Simulation summary

triclinic C18H32Cl2CoN12O4 (P-1) by r2SCAN+rVV10 => gap slope with pressure -12.7 meV/GPa, computed gap slope with log volume 0.16 eV, computed least direct gap slope with log volume 0.16 eV, hydrostatic bulk modulus 12.8 GPa
tetragonal Rh5PdGa4 (P4/mmm) by r²SCAN => resistivity times mean free path along worst axis 37.7 ×10⁻¹⁶ Ω m²
hexagonal Ni2NbSb (P6_3/mmc) by r²SCAN => quadrupole coupling size (Nb) 23.3 MHz, highest NQR line (Nb) 3.88 MHz, field gradient Vzz (Sb) 0.33 ×10²¹ V/m², field gradient's asymmetry (Sb) 0.00, quadrupole coupling size (Sb) 4.33 MHz, highest NQR line (Sb) 1.30 MHz
Ru3Nb/a-HfSiO4 by r²SCAN (remark: a learned potential made the glass; this method failed a lab check: effective work function on HfO₂) => effective work function 4.528 eV
tetragonal MgZr2Ir2 (P4/mbm) by r²SCAN => electrons per atom (filled shells, Zr 4d) 3.1, band centre from the Fermi level (filled shells, Zr 4d) -2.73 eV, electrons per atom (filled shells, Ir 5d) 8.1, band centre from the Fermi level (filled shells, Ir 5d) -3.00 eV
(100) orthorhombic LuPd2Si surface (Pnma), slab thickness = 3.6 Å by HSE06 (remark: doubtful: it includes the strain energy of another functional's geometry) => surface energy 1.6 J/m2
ZnSnO3 (R3m), sheet, 1 layer by rev-vdW-DF2 => cleavage energy 0.4 J/m2
NiPt2Ge3 (C2/m) by r²SCAN => absorption of a small sphere in water (400 to 700 nm) 17 μm²/μm³, absorption of a small sphere in water (700 to 1350 nm) 5.9 μm²/μm³
Cs3LiTi7O16 (P1), Ce on Li's site by r2SCAN with HSE06 band edges (remark: further charges may be stable) => transition level above valence band (+3/+2) 3.00 eV, transition level below conduction band (+3/+2) 1.55 eV, transition level above valence band (+2/+1) 4.38 eV, transition level below conduction band (+2/+1) 0.18 eV
rhombohedral CsCa(NO2)3 (R3) by r²SCAN => vibrational free energy (50 K) 81 meV/atom, vibrational free energy (100 K) 78 meV/atom, vibrational free energy (200 K) 62 meV/atom, vibrational free energy (298 K) 38 meV/atom, vibrational free energy (600 K) -67 meV/atom, vibrational free energy (1000 K) -260 meV/atom
cubic Ti3AuH3 (Pm-3n) by r²SCAN => interband ε2 (3 eV) 9.6, interband ε2 (5 eV) 8.2
Y3Ga2Sn3 (Cmcm) by r²SCAN => permittivity at 633 nm (ε1) 0.36, permittivity at 633 nm (ε2) 26
C8H15F6N2P (P21/m) by r2SCAN+rVV10 => energy above hull 101 meV/atom, cohesive energy 4.38 eV/atom, density 1.66 g/cm³
rhombohedral Mn3CrS6 (R-3), 600 K by r²SCAN (remark: metallic, and in good metals electrons carry most of the heat; the lattice part leaves out scattering by electrons, so may be too high) => lattice thermal conductivity (a) 1.4 W/(m K), lattice thermal conductivity (b) 1.4 W/(m K), lattice thermal conductivity (c) 1.3 W/(m K)
KTeF5 (Pbcm) by the Bethe-Salpeter equation (on r2SCAN's bands) => binding energy of the lowest singlet exciton by the Bethe-Salpeter equation 2.462 eV, height of the lowest singlet exciton above the lowest triplet 1311.2 meV, best-polarised oscillator strength of the first bright exciton 2.7 per nm³, total oscillator strength of the first bright exciton 0.92 per nm³, separation of the lowest singlet from the first that isn't dark 0.000 meV, height of the first bright exciton above the lowest singlet 0.000 meV
hexagonal DyCd2 (P6/mmm) by r²SCAN => mean energy of a set of vacancies 1.39 eV
(110) tetragonal Ta3Nb4Rh surface (P4/mmm), slab thickness = 9.2 Å by HISS (remark: doubtful: it includes the strain energy of another functional's geometry) => surface energy 2.6 J/m2
melilite-type Er2Be2GeO7, 300 K by r²SCAN => median free path (heat carriers) 72 nm, median speed (heat carriers) 3.3 km/s, median lifetime (heat carriers) 19 ps
LaScO3(001) deposited on BaZrO3(110) by r2SCAN+rVV10 => work of separation 3.12 J/m², shortest distance across 2.07 Å, interface dipole 0.0425 eV
orthorhombic InGa6Sn (Amm2) by r²SCAN => states at the Fermi level 0.39 per eV per atom
tetragonal La5Au4Zn (P4/mmm) by r²SCAN => colour CIELAB (L*) 84, colour CIELAB (a*) -7, colour CIELAB (b*) 11, colour CIELAB (C*) 13
YAlTiO5 (Pbam) by r²SCAN => nearest neighbours (Ti–O) 1.78 Å, nearest neighbours (Al–O) 1.87 Å, nearest neighbours (Y–O) 2.28 Å
MgCu4Sn (F-43m), holes by HSE06 + spin-orbit coupling => Seebeck coefficient at 300 K (doping 1e+18 per cm³) 6 μV/K, Seebeck coefficient at 300 K (doping 1e+19 per cm³) 6 μV/K, Seebeck coefficient at 300 K (doping 1e+20 per cm³) 6 μV/K, Seebeck coefficient at 300 K (doping 1e+21 per cm³) 8 μV/K
4H-silicon carbide, Pt interstitial defect, growth conditions giving the lowest defect formation energy by r2SCAN with HSE06 band edges (remark: further charges may be stable) => formation energy with Fermi level in mid gap 9.70 eV
CsSc5S8 (C2/m) by PBEsol => volume 22 Å³/atom
monoclinic C12H12Cl4N2O4 (C2/c) by r2SCAN+rVV10 => electron density of states mass 17 m_e, effective density of conduction states at 300 K 1.8e+21 per cm³, distance to the next conduction band 0.00 eV, hole mass 5.8 m_e, hole density of states mass 6.7 m_e, effective density of valence states at 300 K 4.3e+20 per cm³
ZrIr4Zn2Ge (P4/mmm) by r²SCAN => mean Bader charge (Zr) 1.84 e, mean Bader charge (Ir) -0.89 e, mean Bader charge (Zn) 0.53 e, mean Bader charge (Ge) 0.66 e
tetragonal RbNaMg2Sb2 (P4mm) by PBEsol (remark: without LO-TO splitting) => top optical phonon 268 cm-1
tetragonal La2Pd4CuGa3 (P-4m2) by r²SCAN => bulk modulus 107 GPa
Cu2Al2TeS3 (C2), electrons by HSE06 + spin-orbit coupling => highest power factor over relaxation time (300 K) 2.7 ×10¹⁰ W/(m K² s), highest power factor over relaxation time (600 K) 9.9 ×10¹⁰ W/(m K² s), highest power factor over relaxation time (900 K) 20 ×10¹⁰ W/(m K² s)
orthorhombic Ga4AlSb4As (Imm2) by HSE06 (remark: doubtful: it includes the strain energy of another functional's geometry) => energy of formation -0.3 eV/atom
MAB phase manganese aluminum boride by r²SCAN => density 5.49 g/cm³, cohesive energy 4.88 eV/atom, states at Fermi level 0.36 per eV per atom